| Formula | Symmetry | System | Theory | E_vac − E_F [eV] |
|---|---|---|---|---|
| Ir5Sn7 | I4mm | (211)-oriented surface, Sn termination above IrSn2 | r2SCAN | 4.57 |
| RhSiTi | Pnma | (101)-oriented surface, TiSi termination above Ti | r2SCAN | 4.07 |
| NiAs-type palladium antimonide | - | (10-10)-oriented surface | r2SCAN | 4.68 |
| NTi2Zn | Cmcm | (001)-oriented surface, 4.1 Å film | r2SCAN | 3.68 |
| CaYPt2 | Fm-3m | (110) surface, 7.3 Å film | optB88-vdW | 2.95 |
| ordered VW0.25Mo0.75 | Pmmm | (011)-oriented surface, VMo termination above VMo and VMo | r2SCAN | 3.85 |
| CrPdAs | Pnma | (001) surface, 7.5 Å film | PBEsol | 4.47 |
| LuNiC2 | Amm2 | (100) surface, no spin | r2SCAN | 3.35 |
| ordered Hf0.5Ti0.5VO4 | - | (100)-oriented film, about 10 Å thick (on the ordered crystal's own axes) | r2SCAN | 6.34 |
| Cu3Mn | Pm-3m | (110)-oriented surface, 2 Cu termination above MnCu | r2SCAN | 4.57 |
| Si10VW4 | Fmmm | (001)-oriented surface, 11.3 Å film | r2SCAN+SOC | 4.26 |
| CuScSi | P-62m | (10-10)-oriented surface, half a layer of Cu termination above Si | r2SCAN | 4.38 |
| CoNi2 | Immm | (011)-oriented surface, Ni termination above Co | r2SCAN | 4.78 |
| B2 ScIr | Pm-3m | (100) surface, ending in Ir over Sc | r2SCAN | 4.33 |
| Pd25Ge9 | P-3 | (0001) surface, ending in half a plane of Pd over 3 Pd | r2SCAN | 4.50 |
| TiW | Pmmn | (011)-oriented surface, 2 Ti termination above TiW | r2SCAN | 3.43 |
| Mg3Ni2 | P4/mbm | (301) surface, no spin | r2SCAN | 3.65 |
| C3Si2W | Imm2 | (100)-oriented surface, 4.6 Å film | EV93 | 4.17 |
| ordered Hf0.5Ti0.5N | P4/mmm | (100)-oriented surface, half a layer of HfN termination above TiN | r2SCAN | 2.22 |
| NiSn3Y | Pbcm | (411)-oriented surface, no spin | r2SCAN | 4.10 |
| AuCuGaSc | F-43m | (110)-oriented surface, 6.7 Å film | r2SCAN | 4.11 |
| SrAs3 (strontium triarsenide) | C2/m | (110)-oriented surface, As termination above Sr | r2SCAN+rVV10 | 3.84 |
| RuTa5 | C2/m | (100)-oriented surface, 19.4 Å film | LDA | 3.54 |
| S4V5 | I4/m | (101)-oriented surface, 8.8 Å film | PBEsol | 3.80 |